Simulation summary

With PET-OMat-S+D3(BJ) (machine-learned potential), we obtain for LiAgTe (space group Cmme, #67) (remark: doubtful: it relaxed to a cell whose proportions differ from the given one's by over 8%) a cell volume (Z = 4) of 302.0 Å³ and a volume per atom of 25.16 Å³.

Calculations on BaV$_2$P$_4$O$_{14}$ (space group P-1, #2) with PBE+U yield a conventional cell volume of 298.6 Å³, a number of formula units Z of 1 and a volume per atom of 14.22 Å³.

With DFT-PBEsol, we obtain for WV$_2$TaC$_4$ (space group Pmm2, #25) a cell volume of 77.90 Å³ and a number of formula units Z of 1.

With DFT-r2SCAN, we obtain for Hf3Al3N (space group Fd-3m) a unit-cell volume (112 atoms) of 1781 Å³ and a volume per atom of 15.90 Å³.

Calculations on A15 Ta$_3$Au with PET-OMat-S (machine-learned potential) yield a conventional cell volume (Z = 2) of 143.4 Å³.

Calculations on Sc$_3$SnTe$_2$ (space group C2/m, #12) with r2SCAN+rVV10 yield a unit cell volume of 607.9 Å³, a number of atoms in the cell of 24 and a volume per atom of 25.33 Å³.

Calculations on Cd$_3$Hg$_3$Zn$_2$Se$_8$ (space group Cmm2, #35) with DFT (LDA) yield a cell volume V of 843.2 Å³ and a number of atoms in the cell of 32.

Calculations on KRhSe$_2$ (space group R3m, #160) with DFT-PBEsol yield a unit-cell volume (hexagonal axes) of 269.1 Å³, a number of atoms in the cell of 12 and a volume per atom of 22.43 Å³.